DFT results

SnGe8Si (space group Cm) by r²SCAN -> volume of the conventional unit cell 471.8 Å³, number of formula units Z 2, volume per atom 23.59 Å³
MgHg2ZnTe4 (space group R3m) by r²SCAN -> volume of the conventional unit cell (hexagonal axes, 24 atoms) 798.7 Å³
monoclinic Sr2SiS4 (space group P2_1/m) by HSE -> volume of the conventional unit cell (14 atoms) 345.7 Å³
bcc molybdenum by GGA-PBE -> volume of the conventional unit cell (2 atoms) 31.56 Å³
tetragonal Cs8KAu4 (space group I4/m) by r²SCAN -> volume of the conventional unit cell (Z = 2) 1771 Å³
rhombohedral Cs2PbS2O8 (space group R-3m) by DFT-LDA -> volume of the conventional unit cell (hexagonal axes) 601.0 Å³, number of formula units Z 3
cubic VCoCuGa (space group F-43m) by r²SCAN -> volume of the conventional unit cell 193.0 Å³, number of formula units Z 4, volume per atom 12.06 Å³
trigonal LiSi2 (space group P-3m1) by RPBE -> volume of the conventional unit cell (3 atoms) 57.40 Å³